{"formula": "Zr₃NbN₄", "sg": "Imma", "xc": "r2SCAN meta-GGA", "conventional cell volume (32 atoms) [Å³]": 375.5}
{"formula": "Sn₂GeTe₃", "sg": "P3̄m1", "xc": "DFT (PBEsol)", "volume of the unit cell [Å³]": 175.8, "number of atoms in the cell": 6}
{"formula": "plutonium trifluoride", "sg": "P6₃/mmc", "xc": "r2SCAN meta-GGA", "cell volume V [Å³]": 104.1, "number of formula units Z": 2, "volume per atom [Å³]": 13.01}
{"formula": "MgRuO₄", "sg": "P2/c", "xc": "MACE-MPA-0 (machine-learned potential)", "unit cell volume (Z = 2) [Å³]": 134.0}
{"formula": "rutile tin dioxide", "xc": "PBE+D3(BJ)", "conventional cell volume [Å³]": 76.73, "number of atoms in the cell": 6}
{"formula": "ScMoC2", "sg": "P63/m", "xc": "r2SCAN meta-GGA", "unit-cell volume [Å³]": 623.8, "number of formula units Z": 14}
{"formula": "Mg₂HfO₄", "sg": "C2/m", "xc": "HSE06 hybrid DFT", "cell volume V [Å³]": 177.1, "number of formula units Z": 2}
{"formula": "ZrGeSi₂O₈", "sg": "Imm2", "xc": "SevenNet-l3i5+D3(BJ) (machine-learned potential)", "unit cell volume (Z = 2) [Å³]": 231.3, "volume per atom [Å³]": 9.639}
{"formula": "γ-CsPbI3", "sg": "Pnma", "xc": "r2SCAN+D3", "conventional cell volume [Å³]": 948.0, "number of atoms in the cell": 20}
{"formula": "Ni₂TiAl", "sg": "Fm3̄m", "xc": "DFT (PBEsol)", "conventional cell volume (16 atoms) [Å³]": 198.1}
{"formula": "YAu", "sg": "Cmcm", "xc": "DFT (PBEsol)", "cell volume (Z = 4) [Å³]": 184.4}
{"formula": "Al4S3Se3", "sg": "P2/m", "xc": "MACE-MPA-0+D3(BJ) (machine-learned potential)", "unit cell volume [Å³]": 196.7, "number of atoms in the cell": 10, "volume per atom [Å³]": 19.67}
{"formula": "CdPbS2", "sg": "P-4m2", "xc": "DFT (PBEsol)", "unit-cell volume [Å³]": 117.9, "number of formula units Z": 1}
{"formula": "ScRh₂Sn", "sg": "P4/mmm", "xc": "r2SCAN meta-GGA", "unit cell volume [Å³]": 65.96, "number of formula units Z": 1, "volume per atom [Å³]": 16.49}
{"formula": "potassium tetrafluoropalladate(II)", "sg": "I4/mmm", "xc": "PET-MAD-S 1.6 (machine-learned potential)", "unit-cell volume [Å³]": 239.0, "number of atoms in the cell": 14}
{"formula": "AuVO₄", "sg": "C2/c", "xc": "r2SCAN+U", "volume of the conventional unit cell [Å³]": 369.1, "number of formula units Z": 4}